Computed values

| Compound | Space group | Method | Result | measured |
|---|---|---|---|---|
| CuBe2GaS4 | I-42m | r²SCAN | shear modulus 52.0 GPa; elastic modulus 131 GPa; Poisson coefficient 0.26; mass density 3.53 g/cm^3; incompressibility K 92.3 GPa; universal anisotropy index (5G_V/GR + KV/KR − 6) 0.54 | - |
| Ca3HgO4 | Pmmn | r²SCAN | shear modulus 27 GPa; elastic modulus 74 GPa | - |
| Y6Ag5Ga | Cmmm | r²SCAN | shear modulus 31.7 GPa; elastic modulus 82.9 GPa; Poisson coefficient 0.31; mass density 6.67 g/cm^3; incompressibility K 72.1 GPa; universal anisotropy index (5G_V/GR + KV/KR − 6) 0.15 | - |
| C15H12N2O3 | P21 | r²SCAN+rVV10 | shear modulus 5.1 GPa; elastic modulus 13.3 GPa; Poisson coefficient 0.30; mass density 1.40 g/cm^3; incompressibility K 10.9 GPa; universal anisotropy index (5G_V/GR + KV/KR − 6) 0.38 | - |
| C12H12N2O16Yb2 | P-1 | r²SCAN+rVV10 | shear modulus 17.0 GPa; elastic modulus 44.1 GPa; Poisson coefficient 0.30; mass density 3.10 g/cm^3; incompressibility K 27.6 GPa; universal anisotropy index (5G_V/GR + KV/KR − 6) 5.0 | - |
| LiCl·H2O | Cmcm | r²SCAN+rVV10 | shear modulus 18 GPa; elastic modulus 45 GPa | - |
| Cu5Ge | R32 | r²SCAN | shear modulus 44.4 GPa; elastic modulus 121 GPa; Poisson coefficient 0.37; mass density 9.00 g/cm^3; incompressibility K 151 GPa; universal anisotropy index (5G_V/GR + KV/KR − 6) 0.70 | - |
| Ge(SeO3)2 | P21/c | r²SCAN | shear modulus 29.2 GPa; elastic modulus 71.7 GPa; Poisson coefficient 0.23; mass density 4.26 g/cm^3; incompressibility K 38.6 GPa; universal anisotropy index (5G_V/GR + KV/KR − 6) 3.9 | density = 4.336 g/cm³ (α, monoclinic, single crystal, X-ray density from lattice parameters) |
| orthorhombic dicobalt silicide | - | r²SCAN | shear modulus 117 GPa; elastic modulus 302 GPa | Young's modulus = 150 GPa |
| MgHfZrCu | P4mm | r²SCAN | shear modulus 51.1 GPa; elastic modulus 127 GPa; Poisson coefficient 0.24; mass density 7.54 g/cm^3; incompressibility K 81.2 GPa; universal anisotropy index (5G_V/GR + KV/KR − 6) 0.22 | - |
| SiPF7 | P1 | r²SCAN+rVV10 | shear modulus 4 GPa; elastic modulus 11 GPa | - |
| BaCr2S3 | Cmcm | r²SCAN | shear modulus 17.1 GPa; elastic modulus 44.5 GPa; Poisson coefficient 0.30; mass density 4.12 g/cm^3; incompressibility K 35.1 GPa; universal anisotropy index (5G_V/GR + KV/KR − 6) 0.73 | - |
| CaMnF6 | Fm-3m | r²SCAN+U | shear modulus 25.7 GPa; elastic modulus 68.1 GPa; Poisson coefficient 0.32; mass density 2.62 g/cm^3; incompressibility K 64.5 GPa; universal anisotropy index (5G_V/GR + KV/KR − 6) 7.3 | CaMnF6 (LiSbF6 type, R-3): density = 3.07 g/cm³ (powder, X-ray density) |
| Pd3Se4 | C2/m | r²SCAN | shear modulus 24.3 GPa; elastic modulus 66.2 GPa; Poisson coefficient 0.36; mass density 7.65 g/cm^3; incompressibility K 79.4 GPa; universal anisotropy index (5G_V/GR + KV/KR − 6) 0.69 | - |
| CdPdF6 | R-3 | r²SCAN | shear modulus 17.7 GPa; elastic modulus 45.0 GPa; Poisson coefficient 0.27; mass density 5.12 g/cm^3; incompressibility K 31.1 GPa; universal anisotropy index (5G_V/GR + KV/KR − 6) 4.5 | density = 5.16 g/cm³ (LiSbF6 type, X-ray) |
| Cr2IrAl2B2 | Cmmm | r²SCAN | shear modulus 176 GPa; elastic modulus 425 GPa; Poisson coefficient 0.21; mass density 8.42 g/cm^3; incompressibility K 245 GPa; universal anisotropy index (5G_V/GR + KV/KR − 6) 0.03 | - |